Simulation summary

According to r²SCAN+rVV10, Eu2SnF6 [P-3m1] has a quadrupole splitting of ¹¹⁹Sn of 0.15 mm/s. According to r²SCAN+rVV10, SnEu2Cl6 [I4/mmm, tetragonal] has a quadrupole splitting of ¹¹⁹Sn of 0.11 mm/s.